Crystal	Space group	Functional	Electron mobility (μ_e) of the cell's absorber [cm²/Vs]	μ_p in the cell [cm²/Vs]
ordered In0.75Al0.25P	P-43m	AMSET (on r²SCAN's bands)	1136.9	75.9